Simulation summary

r2SCAN meta-GGA predicts that hexagonal Sc₂Au intermetallic (P6̄2m, hexagonal) has an energy above hull of 68 meV/atom, a cohesive energy of 4.47 eV/atom, a states at Fermi level of 0.56 per eV per atom, an unenhanced Sommerfeld coefficient of 3.96 mJ/(mol K²), a density of 7.36 g/cm³ and a formation energy with spin-orbit coupling of -0.687 eV/atom.

r2SCAN meta-GGA predicts that monoclinic PtAu₂Sn₄ intermetallic (C2/m, monoclinic) has an energy above hull of 58 meV/atom, a cohesive energy of 3.86 eV/atom, a states at Fermi level of 0.40 per eV per atom, an unenhanced Sommerfeld coefficient of 6.65 mJ/(mol K²), a density of 10.94 g/cm³ and a formation energy with spin-orbit coupling of -0.205 eV/atom.

r²SCAN+U gives HoCu3Mn4O12 (Im-3) an energy above hull of 12 meV/atom, a states at Fermi level of 0.17 per eV per atom, an unenhanced Sommerfeld coefficient of 8.0 mJ/(mol K²), a density of 6.69 g/cm³ and a net moment without 4f moments of 10.00 μB per formula unit.

r²SCAN+rVV10 predicts that kesterite Cu₂ZnGeTe₄ has an energy above hull of 11 meV/atom, a cohesive energy of 3.21 eV/atom, a states at Fermi level of 0.013 per eV per atom, an unenhanced Sommerfeld coefficient of 0.24 mJ/(mol K²), a density of 6.02 g/cm³ and a formation energy with spin-orbit coupling of -0.200 eV/atom. When Cu2ZnGeTe4 (stannite, I-42m) is measured, the density is 6.067 g/cm³ (300 K, X-ray).

r²SCAN+U predicts that tetragonal manganese niobium oxide (MnNbO₄) (I4̄m2, tetragonal) has an energy above hull of 72 meV/atom, a states at Fermi level of 0.03 per eV per atom, an unenhanced Sommerfeld coefficient of 0.36 mJ/(mol K²) and a density of 4.75 g/cm³. As measured, MnNbO4 (rutile, P42/mnm) has a density of 5.02 g/cm³ (293 K, pycnometry).

r2SCAN meta-GGA predicts that tetragonal iridium zinc boride (Ir₂Zn₂B) (P4/mbm, tetragonal) has an energy above hull of 22 meV/atom, a cohesive energy of 4.99 eV/atom, a states at Fermi level of 0.39 per eV per atom, an unenhanced Sommerfeld coefficient of 4.60 mJ/(mol K²), a density of 13.13 g/cm³ and a formation energy with spin-orbit coupling of -0.295 eV/atom.

r2SCAN meta-GGA predicts that tetragonal Hf₅CoRu₄ intermetallic (P4/mmm, tetragonal) has an energy above hull of 12 meV/atom, a cohesive energy of 6.93 eV/atom, a states at Fermi level of 0.31 per eV per atom, an unenhanced Sommerfeld coefficient of 7.4 mJ/(mol K²), a density of 13.49 g/cm³ and a formation energy with spin-orbit coupling of -0.771 eV/atom.

r2SCAN meta-GGA gives orthorhombic vanadium gold silicide (V₁₂AuSi₃) (Pmmm, orthorhombic) an energy above hull of 16 meV/atom, a cohesive energy of 4.99 eV/atom, a states at Fermi level of 1.15 per eV per atom, an unenhanced Sommerfeld coefficient of 43.5 mJ/(mol K²), a density of 7.01 g/cm³ and a formation energy with spin-orbit coupling of -0.408 eV/atom.